Simulation summary

| Crystal | Symmetry | Functional | Result |
|---|---|---|---|
| KTaO3 | Pm-3m | LDA | cell volume 61.86 Å³; number of atoms in the cell 5; volume per atom 12.37 Å³ |
| S3 Se1 Sn2 | Pm, #6 | PET-OMAD-S+D3(BJ) (machine-learned potential) | cell volume 262.0 Å³; number of formula units Z 2 |
| Ag2 Cu1 S3 Sb1 | Cc, #9 | r²SCAN+rVV10 | cell volume 584.4 Å³; number of formula units Z 4 |
| MgGa2Te4 | R-3m | r²SCAN+rVV10 | cell volume (hexagonal axes, 21 atoms) 640.7 Å³; volume per atom 30.51 Å³ |
| Au1 P3 Pr2 | Pnma, #62 | r²SCAN | cell volume 537.8 Å³; number of atoms in the cell 24 |
| O6 Pt3 Sr1 | Cmmm, #65 | r²SCAN | cell volume 247.2 Å³; number of atoms in the cell 20 |
| Ge2 Mn1 O7 Y1 | Cmme, #67 | PBE+U | cell volume (Z = 4) 512.6 Å³ |
| Pt2Pd3RuSi3 | Pm | GGA-PBEsol | cell volume 127.3 Å³; number of atoms in the cell 9; volume per atom 14.14 Å³ |
| Co1 Cu7 | P-6m2, #187 | GGA-PBEsol | cell volume (Z = 1) 97.15 Å³ |
| Zr2MoRu3Si3 | Amm2 | GGA-PBEsol | cell volume (18 atoms) 269.3 Å³ |
| Ge1 Nb2 Se2 | R-3m, #166 | r²SCAN+D3(BJ) | cell volume (hexagonal axes, 15 atoms) 308.4 Å³; volume per atom 20.56 Å³ |
| Si1 Sn1 | Pmma, #51 | GGA-PBE | cell volume 220.4 Å³; number of formula units Z 4 |